Simulation summary

- CeY (R-3m): GGA-PBEsol (remark: another spin order may be lower) total spin moment 0.85 μB per formula unit
- LaMnO3 (Pnma): r²SCAN+U total spin moment 4.0 μB per formula unit
- RuVNi2Si8 (P4/mmm): BLYP (remark: another spin order may be lower) total spin moment 1.67 μB per formula unit
- Ca7PdF16 (R-3m): PBE0 (remark: the magnetic order is undecided) total spin moment 2.00 μB per formula unit
- Hg3Cd3Sb2Br6 (P-3m1): r²SCAN+rVV10 total spin moment 0.00 μB per formula unit
- NaSr3TaO6 (R-3c): r²SCAN total spin moment 0.00 μB per formula unit
- Sn4SbTe3 (I4/mmm): r²SCAN+rVV10 total spin moment 0.00 μB per formula unit
- CeZr2MoO8 (Cmmm): r²SCAN+U total spin moment 0.00 μB per formula unit
- Ge2H2O3 (R-3): r²SCAN+D4 total spin moment 0.00 μB per formula unit
- UAs (P63/mmc): WC total spin moment 2.75 μB per formula unit
- LiAlO2 (Pna2_1): r²SCAN total spin moment 0.00 μB per formula unit
- Sc5Pt2Au3PbSn2Bi2 (P63mc): HSE06 total spin moment 0.00 μB per formula unit
- VFePt2 (P4/mmm): LDA (remark: doubtful; other calculations of this phase find no net moment) total spin moment 0.89 μB per formula unit
- Zr3Fe2Si3 (Cmcm): r²SCAN (remark: the magnetic order is undecided) total spin moment 4.15 μB per formula unit
- La6MgCo3 (Cmc2_1): r²SCAN total spin moment 0.00 μB per formula unit
- HgSn13Se26 (P-1): r²SCAN+rVV10 total spin moment 0.00 μB per formula unit
- WReS3Se (P3m1): PBE+D3(BJ) (remark: another spin order may be lower) total spin moment 0.56 μB per formula unit
- Pt3C (Pnma): r²SCAN total spin moment 0.00 μB per formula unit
- Hf2Ni21Be6 (Fm-3m): r²SCAN (remark: the magnetic order is undecided) total spin moment 3.00 μB per formula unit
- Cu2Fe3S3 (I-4m2): r²SCAN total spin moment 10.0 μB per formula unit
- CoPtFe6 (P-6m2): r²SCAN (remark: not the ground state) total spin moment 19.54 μB per formula unit
- MnPtSb (P42/mmc): LDA (remark: another spin order may be lower) total spin moment 4.33 μB per formula unit
- Zr4Co2N (Fd-3m): GGA-PBEsol total spin moment 0.00 μB per formula unit
- MnCoP2 (Pmc2_1): r²SCAN total spin moment 0.00 μB per formula unit